Computed values

Within DFT (r2SCAN), CaPbO$_3$ (calcium metaplumbate) in Pna2$_1$, no. 33 (without spin polarization) is found to have a theoretical density of 7.14 g/cc and a cohesive energy of 4.63 eV/atom.
Within r²SCAN+rVV10, CaAgBi in P6$_3$mc, no. 186 is found to have a theoretical density of 7.57 g/cc, an energy above the convex hull of competing phases of -25 meV/atom and a cohesive energy of 3.29 eV/atom.
Y$_2$AlSi$_2$ in Immm, no. 71 was studied in DFT (r2SCAN), where its theoretical density equals 4.26 g/cc, its energy above the convex hull of competing phases equals -6 meV/atom, its cohesive energy equals 5.02 eV/atom and its density of states at the Fermi level equals 0.45 per eV per atom.
Cr$_3$C in Pnma, no. 62 was studied in DFT (r2SCAN), where its theoretical density equals 7.16 g/cc, its energy above the convex hull of competing phases equals 113 meV/atom, its cohesive energy equals 4.41 eV/atom and its density of states at the Fermi level equals 0.60 per eV per atom.
Within DFT (r2SCAN), monoclinic sodium yttrium chloride in P2$_1$/c, no. 14 is found to have a theoretical density of 2.46 g/cc, an energy above the convex hull of competing phases of 8 meV/atom and a cohesive energy of 3.83 eV/atom.
CrB-type YCo was studied in DFT (PBE), where its theoretical density equals 5.99 g/cc, its energy above the convex hull of competing phases equals -14 meV/atom, its cohesive energy equals 4.80 eV/atom and its density of states at the Fermi level equals 0.55 per eV per atom.
Within DFT (PBE), Zr4SiBi2 in I4/mcm is found to have a theoretical density of 8.24 g/cc, an energy above the convex hull of competing phases of -20 meV/atom, a cohesive energy of 5.51 eV/atom and a density of states at the Fermi level of 0.90 per eV per atom.
Within rev-vdW-DF2, cubic perovskite RbSrCl3 is found to have a theoretical density of 2.62 g/cc.
Within r²SCAN+rVV10, LaTh$_2$C$_2$ in P$\bar{3}$m1, no. 164 is found to have a theoretical density of 8.88 g/cc, an energy above the convex hull of competing phases of 70 meV/atom, a cohesive energy of 6.75 eV/atom and a density of states at the Fermi level of 0.62 per eV per atom.
Within r²SCAN+rVV10, CuHgInI$_6$ in C2, no. 5 is found to have a theoretical density of 4.84 g/cc, an energy above the convex hull of competing phases of 35 meV/atom and a cohesive energy of 2.20 eV/atom.
Within r²SCAN+rVV10, Tb$_3$TiBi$_5$ in Imm2, no. 44 is found to have a theoretical density of 9.47 g/cc, an energy above the convex hull of competing phases of 248 meV/atom and a density of states at the Fermi level of 0.28 per eV per atom.
Within DFT (r2SCAN), BaCuO2 in Cmcm is found to have a theoretical density of 5.87 g/cc, an energy above the convex hull of competing phases of -26 meV/atom and a cohesive energy of 4.77 eV/atom.